fluoroperovskite cesium calcium fluoride; WC; conventional cell volume (Z = 1): 90.79 Å³
Fe6GaSi (R-3m); r²SCAN; unit-cell volume (hexagonal axes, 24 atoms): 279.2 Å³
rubidium copper indium bromide (Rb2CuInBr6) (I4/m); r2SCAN+rVV10; conventional cell volume: 593.8 Å³; number of atoms in the cell: 20
MgSnF6 (magnesium hexafluorostannate) (P312); PET-MAD-S 1.6 (machine-learned potential); unit cell volume (Z = 1): 99.60 Å³
zinc gallium lead nitride (ZnGa2PbN4) (Pmm2); r²SCAN; unit cell volume (Z = 1): 103.6 Å³
intermetallic Ti3NbRu (R3m); GGA-PBEsol; cell volume V (hexagonal axes): 234.4 Å³; number of atoms in the cell: 15; volume per atom: 15.63 Å³
FeWO4Cl (P4/nmm); rVV10 (remark: not the ground state); unit cell volume: 243.9 Å³; number of atoms in the cell: 14
yttrium molybdenum nitride (YMoN3) (Cmcm); PET-OMAD-S (machine-learned potential); unit cell volume (20 atoms): 266.0 Å³
lithium cobalt oxide (Li4Co3O7) (P-1); r2SCAN+U; conventional cell volume (28 atoms): 222.6 Å³
RbCl2 (I4/mmm); MACE-MPA-0 (machine-learned potential); cell volume V: 459.3 Å³; number of formula units Z: 4; volume per atom: 38.27 Å³
rubidium magnesium zinc chloride (RbMgZnCl5) (C2/c); r2SCAN+rVV10; unit cell volume (32 atoms): 828.2 Å³
PbCdSSe (P63mc); HISS; cell volume V (8 atoms): 254.5 Å³
W2B (ditungsten boride) (Pbcn); GGA-PBE; unit cell volume: 158.4 Å³; number of formula units Z: 4; volume per atom: 13.20 Å³
ruthenium nickel silicide (RuNiSi4) (R-3m); GGA-PBEsol; conventional cell volume (hexagonal axes): 250.3 Å³; number of formula units Z: 3; volume per atom: 13.90 Å³
Sc2CS (P3m1); GGA-PBEsol; unit cell volume (Z = 1): 77.48 Å³; volume per atom: 19.37 Å³
Si2Ge3C (Cm); r²SCAN; volume of the conventional unit cell: 209.2 Å³; number of atoms in the cell: 12
tantalum molybdenum nitride (Ta3Mo3N4) (P4mm); r²SCAN; unit-cell volume (10 atoms): 115.7 Å³; volume per atom: 11.57 Å³
rubidium potassium chloride (RbK5Cl6) (C2/m); GGA-PBEsol; volume of the conventional unit cell: 740.4 Å³; number of atoms in the cell: 24
NbWCN (Pmn21); GGA-PBEsol; unit cell volume: 83.98 Å³; number of atoms in the cell: 8; volume per atom: 10.50 Å³
WC-type zirconium monotelluride; LDA; unit-cell volume (2 atoms): 45.34 Å³
InGa2BN4 (P3m1); GFN1-xTB (tight binding); cell volume: 94.99 Å³; number of atoms in the cell: 8
barium platinum tin silicide (BaPtSnSi2) (I4mm); SevenNet-0 (machine-learned potential); cell volume (10 atoms): 232.7 Å³
thallium indium iodide (TlInI2) (Amm2); r2SCAN+rVV10; volume of the conventional unit cell (8 atoms): 300.1 Å³; volume per atom: 37.51 Å³
Al4Te3SeAt4 (P1); r2SCAN+D3(BJ); unit-cell volume: 444.0 Å³; number of atoms in the cell: 12
indium aluminum nitride (In2Al3N5) (R-3m); PET-OMat-S (machine-learned potential); volume of the conventional unit cell (hexagonal axes): 307.1 Å³; number of formula units Z: 3
platinum palladium germanide (Pt2PdGe) (C2/m); r2SCAN+D3(BJ); cell volume V (Z = 4): 239.3 Å³
NaCa3MgFeSi4O14 (P1); r2SCAN+U; unit cell volume: 307.7 Å³; number of atoms in the cell: 24
intermetallic LaAu (Pnma); PBE+D3; unit cell volume: 214.2 Å³; number of atoms in the cell: 8
Mg3Y2Lu (P4/mmm); HSE; unit cell volume (Z = 1): 163.7 Å³; volume per atom: 27.29 Å³
Mg2Ge2BiSb3 (C2); PET-MAD-S 1.6 (machine-learned potential); cell volume V (16 atoms): 513.3 Å³; volume per atom: 32.08 Å³
scandium aluminum nitride (Sc3Al2N5) (R-3m); PET-OMat-S (machine-learned potential); unit cell volume (hexagonal axes): 308.9 Å³; number of atoms in the cell: 30
hafnium copper antimonide (Hf6CuSb2) (P-62m); r²SCAN; cell volume V (Z = 1): 186.7 Å³; volume per atom: 20.74 Å³